Simulation summary

Task: estimate the PBEsol+DMFT result for LuCo2Ga2 (I4/mmm).
Answer: electronic heat capacity coefficient γ 7.125 mJ/(mol K²)

Q: What does PBEsol+DMFT give for TaCrN (P4/nmm) (using the ZrCrN cell parameters)?
A: The electronic heat capacity coefficient γ is 4.014 mJ/(mol K²).

Task: estimate the PBEsol+DMFT result for Sc2FeRuCo4C2 (I4/mmm).
Answer: electronic heat capacity coefficient γ 41.20 mJ/(mol K²)

Q: What does PBEsol+DMFT give for CaCuOS (P4/nmm)?
A: The electronic heat capacity coefficient γ is 4.428 mJ/(mol K²).

Task: estimate the PBEsol+DMFT result for TiNbAl6 (P4/mmm).
Answer: electronic heat capacity coefficient γ 12.840 mJ/(mol K²)

Q: What does PBEsol+DMFT give for CoPt (P4/nmm) (using the RuPt cell parameters)?
A: The electronic heat capacity coefficient γ is 67.66 mJ/(mol K²).

Task: estimate the PBEsol+DMFT result for ZrCoGe(001) surface (Pnma) (thickness t = 10.7 Å).
Answer: electronic heat capacity coefficient γ 10.401 mJ/(mol K²)

Task: estimate the PBEsol+DMFT result for Pd2BiSbAs2 (P21).
Answer: electronic heat capacity coefficient γ 4.824 mJ/(mol K²)

Task: estimate the PBEsol+DMFT result for CaRh2Sn2 (Fmmm).
Answer: electronic heat capacity coefficient γ 4.630 mJ/(mol K²)

Q: What does PBEsol+DMFT give for Zr2Ta3Fe (R-3m)?
A: The electronic heat capacity coefficient γ is 13.698 mJ/(mol K²).

Q: What does PBEsol+DMFT give for FeCo2AlC (P4/mmm) (biaxial ε_∥ = +2%, (100) plane)?
A: The electronic heat capacity coefficient γ is 23.710 mJ/(mol K²).

Task: estimate the PBEsol+DMFT result for Co2NiCu3Zn3Al3 (Cmm2).
Answer: electronic heat capacity coefficient γ 21.34 mJ/(mol K²)